- RbTlNpF₆ [P-31c]: r2SCAN+U zz component of the Rb electric-field-gradient tensor in its principal axis system 3.40 ×10²¹ V/m², Rb quadrupolar asymmetry parameter ηQ 0.00, Rb quadrupolar coupling constant CQ (absolute value) 11.0 MHz, highest NQR transition frequency for Rb 5.48 MHz, zz component of the Tl electric-field-gradient tensor in its principal axis system 9.82 ×10²¹ V/m², Tl quadrupolar asymmetry parameter ηQ 0.00
- K₄Na₂Si₆O₁₅ [C2/c]: DFT (r2SCAN) zz component of the Na electric-field-gradient tensor in its principal axis system 1.57 ×10²¹ V/m², Na quadrupolar asymmetry parameter ηQ 0.38, Na quadrupolar coupling constant CQ (absolute value) 3.95 MHz, highest NQR transition frequency for Na 2.02 MHz